DFT results

compound	space group	theory	result
Cr₅B₂Si	#140	PET-OMat-S (machine-learned potential)	cell volume 323.6 Å³; number of atoms in the cell 32; volume per atom 10.11 Å³
Cs₂Li₄SrGe₂₄P₂₄	#83	r2SCAN+rVV10	unit cell volume (Z = 1) 1272 Å³; volume per atom 23.12 Å³
BaAgScSe₂S	#63	r2SCAN meta-GGA	cell volume V 588.5 Å³; number of formula units Z 4
BeCd₃Te₄	#121	HSE06 hybrid DFT	volume of the unit cell (16 atoms) 503.9 Å³
Sc₃Al₂GaN₆	#156	PET-MAD-S 1.6 (machine-learned potential)	unit cell volume 150.5 Å³; number of formula units Z 1
NiZnSn₂	#164	DFT (PBEsol)	unit cell volume (4 atoms) 74.72 Å³
OsPb	#198	r2SCAN meta-GGA	volume of the unit cell 152.7 Å³; number of atoms in the cell 8
Ti₂GaN MAX phase	-	PET-MAD-S 1.6 (machine-learned potential)	conventional cell volume (8 atoms) 103.6 Å³; volume per atom 12.95 Å³
Ba₃In₃Al₂	#63	r2SCAN meta-GGA	cell volume V (Z = 4) 1053 Å³
AuZn2Al	I-4m2	HSE06 hybrid DFT	unit cell volume (Z = 2) 125.8 Å³; volume per atom 15.72 Å³
Ru₇Co	#225	GFN1-xTB (tight binding)	volume of the unit cell 434.4 Å³; number of atoms in the cell 32; volume per atom 13.57 Å³
Ge₂Sn₃S₅Se₅	#156	rev-vdW-DF2	unit cell volume 348.4 Å³; number of atoms in the cell 15
elpasolite Cs2NaScF6	Fm-3m	r2SCAN meta-GGA	unit cell volume (Z = 4) 686.8 Å³
RbLaSe2	R-3m	PET-OMAD-S (machine-learned potential)	unit cell volume (hexagonal axes, 12 atoms) 398.1 Å³; volume per atom 33.17 Å³
BiFe₂AlO₆	#146	DFT (PBE)	conventional cell volume (hexagonal axes) 338.2 Å³; number of atoms in the cell 30
Hg4Se3Te	R-3m	r2SCAN+rVV10	unit-cell volume (hexagonal axes, 24 atoms) 581.8 Å³
AuInAg₂	#99	r2SCAN meta-GGA	unit-cell volume (4 atoms) 75.33 Å³; volume per atom 18.83 Å³
strontium zinc oxysulfide (SrZnOS)	#186	r2SCAN+rVV10	volume of the unit cell (8 atoms) 151.4 Å³
Pb2MgSn2Te5	R-3m	PET-OMat-S (machine-learned potential)	cell volume (hexagonal axes, Z = 3) 982.1 Å³; volume per atom 32.74 Å³
cobalt metal (Co)	#229	r2SCAN meta-GGA	unit cell volume 21.93 Å³; number of atoms in the cell 2
SiSn	#156	GFN1-xTB (tight binding)	cell volume 275.0 Å³; number of atoms in the cell 10
BaMn2Bi2	I4/mmm	r2SCAN meta-GGA	unit-cell volume 300.0 Å³; number of atoms in the cell 10
potassium chromite (KCrO₂)	#194	r2SCAN+U	conventional cell volume 95.84 Å³; number of atoms in the cell 8; volume per atom 11.98 Å³
Al₇RuSi₁₆O₄₂(O₂)₃	#1	r2SCAN+rVV10	cell volume (Z = 1) 859.0 Å³